DFT results

When Ag5Au3S4 [P1] is calculated with r2SCAN, the shear modulus is 6.9 GPa, the Young's modulus is 19.4 GPa, the Poisson ratio is 0.39, the density is 7.69 g/cm³, the hydrostatic bulk modulus is 18.0 GPa and the universal anisotropy index is 5.5.
We ran r2SCAN+U+rVV10 on a (3 1 0)-oriented surface of CrF₄ (chromium tetrafluoride) [C2/c, No. 15] (F termination above F and 2 F) and found that its filled surface states above valence top is 0.88 eV and its tensile surface stress averaged over directions is -0.3 N/m.
When Ca2Mg3Zn4 [Cmce] is calculated with r2SCAN, the absorption of a small sphere in water (400 to 700 nm) is 20 μm²/μm³ and the absorption of a small sphere in water (700 to 1350 nm) is 3.3 μm²/μm³.
When H_O in ferroelectric orthorhombic hafnium oxide (Wyckoff position 4a (0.23, 0.96, 0.75)) is calculated with r2SCAN with HSE06 band edges (remark: further charges may be stable), the zero phonon line (hole capture at charge -1) is 4.79 eV, the relaxation energy (hole capture at charge -1) is 1.45 eV, the emission peak if radiative (hole capture at charge -1) is 3.34 eV and the emission width at 300 K (hole capture at charge -1) is 0.72 eV.
We ran r2SCAN+U on Ni₃CoMnGeO₈ [R3m, No. 160] and found that its calculated least direct gap is 1.12 eV.
When ZrNiPdZn [F-43m] is calculated with r2SCAN, the bulk modulus is 157 GPa.
When Fe₂AlVO₆ (iron aluminum vanadium oxide) [R3, No. 146] (start: HSE06) is calculated with DFT (HSE06), the band gap of the HSE06 run from which G0W0 starts is 1.94 eV.
When negative charge carriers (e⁻) in InSeS [P2₁/c, No. 14] is calculated with HSE06 with spin–orbit coupling, the highest power factor over relaxation time (300 K) is 7.0 ×10¹⁰ W/(m K² s), the highest power factor over relaxation time (600 K) is 17 ×10¹⁰ W/(m K² s) and the highest power factor over relaxation time (900 K) is 25 ×10¹⁰ W/(m K² s).
We ran r2SCAN on intermetallic SrY₃Pt₈ [P3m1, No. 156] and found that its states at Fermi level with spin-orbit coupling is 0.58 per eV per atom.
We ran HSE06 on an Ag_Cd-Na_Cd pair in zinc-blende cadmium telluride [F4̄3m, No. 216] and found that its metastable transition level above valence band (0/-1) is 0.66 eV, its metastable transition level below conduction band (0/-1) is 0.85 eV, its metastable transition level above valence band (-1/-2) is 0.59 eV and its metastable transition level below conduction band (-1/-2) is 0.92 eV.
When intermetallic PdAu₃In₂ [C2/m, No. 12] is calculated with r2SCAN, the states at the Fermi level per eV per atom of its element (Pd 4d) is 0.16, the states at the Fermi level per eV per atom of its element (Au 5d) is 0.076, the states at the Fermi level per eV per atom of its element (In 5s) is 0.11 and the states at the Fermi level per eV per atom of its element (In 5p) is 0.30.
We ran r2SCAN shifted to the HSE06 gap on RbNaTeF₆ [P312, No. 149] and found that its refractive index at 589 nm (across c) is 1.54 and its refractive index at 589 nm (along c) is 1.53.